tetragonal Be2N2Sr in I4/mcm, substitutional C impurity at the N site by r2SCAN with HSE06 band edges -> PL FWHM (300 K, hole capture, initial charge -1) 0.59 eV
Ca (110) deposited on trigonal Si3N4 (10-10) by r2SCAN+rVV10 (remark: this method failed a lab check: work of separation) -> ideal work of separation 3.21 J m⁻²
monoclinic Fe2Mn2NiPdPt2 in C2/m by hybrid DFT (HSE06) (remark: doubtful: it relaxed to a cell whose proportions differ from the given one's by over 8%) -> mean atomic volume 14.5 Å^3/atom
trigonal Ba3O9SrTa2 in P-3m1 by DFT (r2SCAN) -> E_form -3.27 eV per atom
monoclinic AlGeHf2 in P21/m by DFT (r2SCAN) -> σ_abs/V for a small spherical nanoparticle in water at λ = 400–700 nm 13 μm²/μm³, σ_abs/V for a small spherical nanoparticle in water at λ = 700–1350 nm 6.0 μm²/μm³
tetragonal iron diantimonide in I4/mcm by DFT (r2SCAN) -> σ_abs/V for a small spherical nanoparticle in water at λ = 400–700 nm 9.2 μm²/μm³, σ_abs/V for a small spherical nanoparticle in water at λ = 700–1350 nm 3.6 μm²/μm³
hexagonal C3Ga2V4 in P63/mmc by DFT (r2SCAN) -> calculated bandgap energy 0.00 eV
cubic AlF6K2Li, p-type transport by HSE06 with spin–orbit coupling -> Seebeck coefficient S at T = 600 K and doping concentration 1e+18 cm⁻³ 867 uV/K, Seebeck coefficient S at T = 600 K and doping concentration 1e+19 cm⁻³ 668 uV/K, Seebeck coefficient S at T = 600 K and doping concentration 1e+20 cm⁻³ 470 uV/K, Seebeck coefficient S at T = 600 K and doping concentration 1e+21 cm⁻³ 271 uV/K
tetragonal BrCa2MnO3 in P4/nmm by rVV10 (remark: not the ground state) -> bulk modulus 57 GPa
tetragonal Hf4InN4 in I4/m by optB88-vdW -> E_form -1.44 eV per atom
rhombohedral As2Sn3 in R-3m by vdW-DF3-opt2 -> total magnetic moment per atom 0.00 Bohr magnetons per atom
rhombohedral B6BrK3O10 in R3m by DFT (r2SCAN) -> calculated bandgap energy 5.93 eV